First-principles data

Compound; Space group; System; Functional; Remark; Result
monoclinic Pt5Ni4; C2/m, #12; -; BLYP; -; "electronic DOS in a window of about ±0.2 eV centered on the Fermi energy 1.543 states/eV per atom; degree of spin polarisation around E_F -45.93 %; maximum spin magnetic moment on a single atom 0.703 Bohr magnetons"
tetragonal ScNiBi2; P4/nmm, #129; -; HSE06; -; electronic DOS in a window of about ±0.2 eV centered on the Fermi energy 0.404 states/eV per atom
orthorhombic FeCoNi2; Imm2, #44; on the lattice of RuCoNi2; PBEsol; -; "electronic DOS in a window of about ±0.2 eV centered on the Fermi energy 1.035 states/eV per atom; Fermi-surface average of v_F 2.788 10⁵ m/s; degree of spin polarisation around E_F -69.02 %; maximum spin magnetic moment on a single atom 2.629 Bohr magnetons"
monoclinic Mn3Pd4; C2/m, #12; -; HSE06; not the ground state; "electronic DOS in a window of about ±0.2 eV centered on the Fermi energy 0.276 states/eV per atom; degree of spin polarisation around E_F -11.05 %; maximum spin magnetic moment on a single atom 4.412 Bohr magnetons"
tetragonal Y4AlBi5; I4/m, #87; on the lattice of Y4AlSb5; PBEsol; -; electronic DOS in a window of about ±0.2 eV centered on the Fermi energy 0.371 states/eV per atom
trigonal PtTaS2Te2; P3m1, #156; -; r²SCAN+D3(BJ); -; electronic DOS in a window of about ±0.2 eV centered on the Fermi energy 0.523 states/eV per atom
WTi2Al3; Amm2; on the lattice of WTi2Si3; PBEsol; -; electronic DOS in a window of about ±0.2 eV centered on the Fermi energy 0.846 states/eV per atom
BaScIn2O6; R-3; -; SCAN; -; electronic DOS in a window of about ±0.2 eV centered on the Fermi energy 1.037 states/eV per atom
monoclinic PdTe5; C2/m, #12; -; PBEsol; -; electronic DOS in a window of about ±0.2 eV centered on the Fermi energy 0.283 states/eV per atom
tetragonal Ti2Cu3; P4/nmm, #129; -; AM05; -; "electronic DOS in a window of about ±0.2 eV centered on the Fermi energy 0.539 states/eV per atom; degree of spin polarisation around E_F -6.16 %; maximum spin magnetic moment on a single atom 0.217 Bohr magnetons"
trigonal V3Se2Te4; P3m1, #156; no spin; LDA; -; electronic DOS in a window of about ±0.2 eV centered on the Fermi energy 1.214 states/eV per atom
monoclinic Ta2CrMn2Fe; C2/m, #12; -; PBEsol; -; "electronic DOS in a window of about ±0.2 eV centered on the Fermi energy 1.303 states/eV per atom; degree of spin polarisation around E_F -11.81 %; polycrystalline shear modulus in the Voigt-Reuss-Hill approximation 93.24 GPa; Young's modulus (Voigt–Reuss–Hill average) 248.9 GPa; maximum spin magnetic moment on a single atom 1.139 Bohr magnetons; Poisson's ratio ν_H in the Hill approximation 0.335"
rhombohedral Au5Sn; R32, #155; at 20 GPa; vdW-DF-cx; -; electronic DOS in a window of about ±0.2 eV centered on the Fermi energy 0.242 states/eV per atom
tetragonal Pb3CdSe4; P4/mmm, #123; -1.5% uniaxial strain along [110]; MS2; -; electronic DOS in a window of about ±0.2 eV centered on the Fermi energy 0.017 states/eV per atom
monoclinic ScSbRu2O6; C2/m, #12; -; mBEEF; -; electronic DOS in a window of about ±0.2 eV centered on the Fermi energy 0.568 states/eV per atom
tetragonal Ru4Au5; I4/mmm, #139; -; r²SCAN+rVV10; -; electronic DOS in a window of about ±0.2 eV centered on the Fermi energy 1.010 states/eV per atom
monoclinic AgCu4NiSn2; Pm, #6; +2% biaxial strain in the (010) plane, other dimensions held; PBEsol; -; "electronic DOS in a window of about ±0.2 eV centered on the Fermi energy 0.401 states/eV per atom; strain energy E_s 8.535 meV/atom; mean in-plane stress σ_∥ (positive = tensile) 4.738 GPa"
orthorhombic Au4InSn2Sb; Pmm2, #25; -; SCAN+rVV10; -; electronic DOS in a window of about ±0.2 eV centered on the Fermi energy 0.396 states/eV per atom
Sr2AgAl; P21/m; -; WC; -; electronic DOS in a window of about ±0.2 eV centered on the Fermi energy 0.776 states/eV per atom
trigonal Ni2Ag2In5Bi; P3m1, #156; +3% biaxial strain in the (0001) plane; BEEF-vdW; -; electronic DOS in a window of about ±0.2 eV centered on the Fermi energy 0.462 states/eV per atom
Ti2FeIr2PdTl2; P-4m2; -; WC; -; electronic DOS in a window of about ±0.2 eV centered on the Fermi energy 0.448 states/eV per atom
orthorhombic MoAs; Cmcm, #63; -; HSE06; -; "electronic DOS in a window of about ±0.2 eV centered on the Fermi energy 0.756 states/eV per atom; Fermi-surface average of v_F 4.602 10⁵ m/s"
trigonal ZnIr2Sn2(10-10) surface; P-3m1, #164; 11.3 Å film; PBEsol; -; electronic DOS in a window of about ±0.2 eV centered on the Fermi energy 0.466 states/eV per atom
cubic Ag3Cd; Pm-3m, #221; -; r²SCAN; -; "electronic DOS in a window of about ±0.2 eV centered on the Fermi energy 0.261 states/eV per atom; Fermi-surface average of v_F 13.35 10⁵ m/s; polycrystalline shear modulus in the Voigt-Reuss-Hill approximation 27.98 GPa; Young's modulus (Voigt–Reuss–Hill average) 76.49 GPa; C11 114.8 GPa; C12 86.25 GPa"
rhombohedral LaYSbBi; R3m, #160; -2% uniaxial strain along [11-20]; PBEsol; -; "electronic DOS in a window of about ±0.2 eV centered on the Fermi energy 0.167 states/eV per atom; Fermi-surface average of v_F 6.119 10⁵ m/s; strain energy E_s 2.365 meV/atom; applied uniaxial stress (σ > 0 for tension) -1.205 GPa"
tetragonal Mn2CrSe4; P-42m, #111; -; rev-vdW-DF2; doubtful: the run may have ended in a false, metastable or unconverged electronic or spin state; "electronic DOS in a window of about ±0.2 eV centered on the Fermi energy 1.117 states/eV per atom; degree of spin polarisation around E_F -40.01 %; maximum spin magnetic moment on a single atom 3.543 Bohr magnetons"
rhombohedral MnBi2AlO6; R3, #146; -; rev-vdW-DF2; -; "electronic DOS in a window of about ±0.2 eV centered on the Fermi energy 0.311 states/eV per atom; degree of spin polarisation around E_F 99.99 %; maximum spin magnetic moment on a single atom 3.554 Bohr magnetons"
tetragonal YHfPt2; P4/mmm, #123; -; LDA (VWN); -; "electronic DOS in a window of about ±0.2 eV centered on the Fermi energy 0.762 states/eV per atom; Fermi-surface average of v_F 4.493 10⁵ m/s"
NbPd2; -; (110) thin film, about 9 Å thick, with Ti for the outermost Nb; PBEsol; -; electronic DOS in a window of about ±0.2 eV centered on the Fermi energy 0.732 states/eV per atom
tetragonal V2Co3; I4/mmm, #139; at 16 GPa; MS-B86bl; -; "electronic DOS in a window of about ±0.2 eV centered on the Fermi energy 0.741 states/eV per atom; degree of spin polarisation around E_F -9.39 %; maximum spin magnetic moment on a single atom 1.303 Bohr magnetons"
cubic RhSn2; Fm-3m, #225; -; r²SCAN; -; "electronic DOS in a window of about ±0.2 eV centered on the Fermi energy 0.365 states/eV per atom; Fermi-surface average of v_F 8.880 10⁵ m/s; energy difference ΔE with respect to the Fddd phase -101.3 meV/atom"
orthorhombic ScZr2As; Cmcm, #63; -; OFR2; -; electronic DOS in a window of about ±0.2 eV centered on the Fermi energy 0.965 states/eV per atom